Calculated properties

Crystal  Symmetry  Theory  Result
Ba₅Si₆  Cmmm  r2SCAN  bare intraband plasma frequency ħω_p 2.39 eV; smallest eigenvalue of the unscreened plasma frequency tensor 1.23 eV; lowest plasmon energy ħω_pl 10.93 eV; solar-weighted absorptance of an optically thick sample 59 %; visible light transmittance of a 10 nm film 42 %; width of the photon-energy range with hyperbolic dispersion 0.00 eV
AgAuSn₂  R3m  r2SCAN  bare intraband plasma frequency ħω_p 7.04 eV; smallest eigenvalue of the unscreened plasma frequency tensor 6.85 eV; lowest plasmon energy ħω_pl 11.67 eV; plasmonic quality factor −ε_1/ε_2 at 633 nm 1.6; solar-weighted absorptance of an optically thick sample 22 %; visible light transmittance of a 10 nm film 25 %